Simulation summary

Q: What does r2SCAN give for In₂IrO₆ (No. 58) (at 300 K)?
A: The cubic force at classical thermal amplitudes (% of harmonic) is 15, the four-phonon percentage of the total scattering rate of heat-carrying phonons is 6 and the percent of lattice heat conduction due to interband phonon tunneling is 4.

Task: estimate the PBEsol result for Ta_Nb⁰ in Ta₄Nb (No. 87) (25-atom cell).
Answer: density of states N(E) averaged over approximately EF ± 0.4 eV 1.329 states/eV per atom

Task: estimate the r2SCAN result for Sc8NiGa2 (C2/m).
Answer: nickel electric field gradient (Vzz) 2.19 ×10²¹ V/m², Ni-site field-gradient asymmetry parameter 0.31, unsigned quadrupole coupling constant (QCC) of Ni 8.59 MHz, highest pure quadrupole resonance frequency of nickel 4.36 MHz, gallium electric field gradient (Vzz) 4.07 ×10²¹ V/m² and Ga-site field-gradient asymmetry parameter 0.32

Q: What does r2SCAN give for SrRuZn₃ (No. 12)?
A: The absorptive part of the interband relative permittivity at 0.5 eV is 57, the absorptive part of the interband relative permittivity at 0.75 eV is 36, the absorptive part of the interband relative permittivity at 1 eV is 25, the absorptive part of the interband relative permittivity at 1.25 eV is 23, the absorptive part of the interband relative permittivity at 1.5 eV is 21 and the absorptive part of the interband relative permittivity at 2 eV is 16.

Task: estimate the r2SCAN+U result for Bi₂MnTiO₆ (No. 146).
Answer: average self-force constant of Bi 178 N/m, average self-force constant of Mn 147 N/m, average self-force constant of Ti 333 N/m and average self-force constant of O 152 N/m

Q: What does r2SCAN give for CaFeSi2 (P21/m)?
A: The maximum integrated spin magnetization within an atomic sphere is 1.91 Bohr magnetons.

Q: What does HSE06 give for Ag_Ba in BaAgSF (No. 129)?
A: The acceptor ionization energy (0/-1) is 0.07 eV and the (0/-1) charge transition level below the CBM is 2.45 eV.

Task: estimate the r2SCAN result for Ag4RhCu (I422).
Answer: formation enthalpy 0.25 eV atom⁻¹

Task: estimate the r2SCAN result for VW₄B₃ (No. 140).
Answer: magnetic moment 0.00 μB/atom

Task: estimate the r2SCAN + SOC result for MnInGaBr₄ (No. 11).
Answer: anisotropy constant K 0.047 MJ/m³ and magnetic anisotropy energy (MAE) 0.065 meV per magnetic atom

Task: estimate the PBEsol + SOC result for RhAuZn₂ (No. 123).
Answer: room-temperature resistivity 8.0 μΩ·cm

Task: estimate the r2SCAN result for Co₄PtNi (No. 191) (at 9 GPa).
Answer: average volume per atom 11.3 Å³ per atom

Q: What does r2SCAN give for 4H-Au (P63/mmc)?
A: The absorptive part of the interband relative permittivity at 3 eV is 7.0 and the absorptive part of the interband relative permittivity at 5 eV is 4.4.

Task: estimate the r2SCAN+U+rVV10 result for CrVF8 (P1).
Answer: largest local moment 2.39 Bohr magnetons, volume magnetization μ0M 0.00 T and ferromagnetic stabilization energy relative to the lowest competing magnetic order -6 meV per magnetic atom

Task: estimate the HSE06 result for Cs₂CrCl₂F₄ (No. 139).
Answer: calculated band-gap energy 2.39 eV

Q: What does r2SCAN give for the (110) surface of Ti2MnFe (Fm-3m) (ending in Ti2MnFe over Ti2MnFe)?
A: The displacement of surface titanium atoms away from the middle of the slab is 0.05 Å, the displacement of surface manganese atoms away from the middle of the slab is -0.04 Å and the displacement of surface iron atoms away from the middle of the slab is -0.23 Å.